With vdW-DF3-opt1, we obtain for barium oxide (BaO) in F-43m, cubic a unit-cell volume of 205.9 Å³ and a number of atoms in the cell of 8.
Calculations on Rh2PdAl8 intermetallic in P-1, triclinic with r²SCAN yield a unit cell volume of 166.0 Å³ and a number of formula units Z of 1.
Calculations on Nb2Pd7 in C2/m with PET-OMat-S (machine-learned potential) yield a unit cell volume (18 atoms) of 289.6 Å³.
Calculations on YTi2Pd9 intermetallic in P4/mmm, tetragonal with r²SCAN yield a cell volume (12 atoms) of 186.4 Å³.
With GGA-PBEsol, we obtain for CaMg2Y3 intermetallic in P4/mmm, tetragonal a volume of the unit cell of 176.5 Å³, a number of atoms in the cell of 6 and a volume per atom of 29.41 Å³.
With r²SCAN, we obtain for MoCrAl intermetallic in I4mm, tetragonal a unit cell volume of 85.74 Å³ and a number of atoms in the cell of 6.
Calculations on palladium zirconium fluoride (PdZrF6) in R-3, rhombohedral with r²SCAN yield a unit cell volume (hexagonal axes) of 369.6 Å³ and a number of atoms in the cell of 24.
With optB88-vdW, we obtain for B2 LaMg in Pm-3m, cubic a volume of the unit cell (2 atoms) of 61.44 Å³.
Calculations on strontium scandium oxide (Sr3Sc4O9) in R3, rhombohedral with GGA-PBEsol yield a unit cell volume (hexagonal axes) of 650.9 Å³, a number of formula units Z of 3 and a volume per atom of 13.56 Å³.
Calculations on GaB3N3P in Pmm2, orthorhombic with MACE-MPA-0+D3(BJ) (machine-learned potential) yield a unit-cell volume (Z = 1) of 96.21 Å³.
Calculations on scandium tin carbide (Sc2SnC) in R-3m, rhombohedral with MS-PBEl yield a cell volume (hexagonal axes) of 222.6 Å³, a number of atoms in the cell of 12 and a volume per atom of 18.55 Å³.
Calculations on GeHf2O6 in C222 with MACE-MPA-0 (machine-learned potential) yield a unit cell volume (Z = 2) of 399.4 Å³.
Calculations on barium lead aluminum oxide (BaPbAl4O8) in Imm2, orthorhombic with HSE06 yield a conventional cell volume of 394.0 Å³, a number of formula units Z of 2 and a volume per atom of 14.07 Å³.
Calculations on calcium silver fluoride (CaAgF4) in I4/mcm, tetragonal with optB88-vdW yield a volume of the unit cell of 337.2 Å³ and a number of formula units Z of 4.
Calculations on calcium gallium rhenium oxide (Ca2GaReO6) in P21/c, monoclinic with r²SCAN yield a volume of the unit cell (20 atoms) of 225.2 Å³ and a volume per atom of 11.26 Å³.
Calculations on cadmium arsenide (CdAs2) in P43212, tetragonal with r²SCAN+D3(BJ) yield a conventional cell volume of 646.5 Å³ and a number of atoms in the cell of 24.
With r²SCAN, we obtain for lanthanum nickel oxide (LaNiO3) in P4/mbm, tetragonal a cell volume of 112.1 Å³ and a number of formula units Z of 2.
With r²SCAN, we obtain for α-Zr in P63/mmc a cell volume V (2 atoms) of 47.02 Å³.
With MACE-MPA-0+D3(BJ) (machine-learned potential), we obtain for Aurivillius-phase BaBi2Nb2O9 a unit cell volume (Z = 2) of 392.2 Å³.
With GGA-PBEsol, we obtain for Cd2MgSSe2 in P-3m1 a cell volume of 124.9 Å³ and a number of formula units Z of 1.
With AM05, we obtain for zinc-blende InSb in F-43m a conventional cell volume of 279.5 Å³ and a number of atoms in the cell of 8.
Calculations on titanium germanide (TiGe) in P213, cubic with MACE-MPA-0 (machine-learned potential) yield a unit cell volume (Z = 4) of 128.1 Å³.
Calculations on PbVO2H in P4/mmm, tetragonal with BLYP (remark: not the ground state) yield a cell volume (5 atoms) of 62.47 Å³.
With r²SCAN+D3(BJ), we obtain for Sb2S3 in P21/m, monoclinic a volume of the unit cell of 251.2 Å³, a number of atoms in the cell of 10 and a volume per atom of 25.12 Å³.
Calculations on GeSnC in I41md with PET-MAD-S 1.6 (machine-learned potential) yield a cell volume V (Z = 4) of 216.0 Å³.
Calculations on ordered PtGeTe0.5Se0.5 in P21, monoclinic with r²SCAN yield a unit cell volume (12 atoms) of 236.6 Å³.
With PET-OMat-S (machine-learned potential), we obtain for Y2Ir3Ga intermetallic in R-3m, rhombohedral a volume of the conventional unit cell (hexagonal axes) of 326.5 Å³ and a number of atoms in the cell of 18.
Calculations on Hf2CrMn2Fe intermetallic in C2/m, monoclinic with GGA-PBEsol yield a unit-cell volume (12 atoms) of 165.0 Å³.
With GGA-PBEsol, we obtain for ordered Sn0.25Si0.75O2 in P2, monoclinic a cell volume V (12 atoms) of 104.4 Å³ and a volume per atom of 8.697 Å³.
Calculations on hcp Cd with PET-OMat-S (machine-learned potential) (remark: doubtful: it relaxed to a cell whose proportions differ from the given one's by over 8%) yield a unit cell volume of 45.34 Å³ and a number of atoms in the cell of 2.
With GGA-PBEsol, we obtain for tantalum molybdenum silicide (Ta2MoSi6) in C222, orthorhombic a conventional cell volume of 251.1 Å³ and a number of atoms in the cell of 18.
Calculations on Y3NiAl5 intermetallic in P-62m, hexagonal with r²SCAN yield a unit-cell volume of 180.3 Å³ and a number of atoms in the cell of 9.